DFT-r2SCAN gives Tl₄Ca₃F₁₀ [I4/mmm] a mean Bader effective charge Q_B of Tl of 0.86 e, a mean Bader effective charge Q_B of Ca of 1.66 e and a mean Bader effective charge Q_B of F of -0.84 e.

r2SCAN+rVV10 predicts that Ba₃CaSb₂ [Immm] has a volume of 40 Å^3/atom.

r2SCAN+U gives CoTi₃V₂(PO₄)₆ [P1] a magnetic moment of 0.2 μB/atom.

DFT-r2SCAN predicts that Pt2AuZn7 [P3m1] has an absorptive part of the interband relative permittivity at 3 eV of 8.5 and an absorptive part of the interband relative permittivity at 5 eV of 4.5.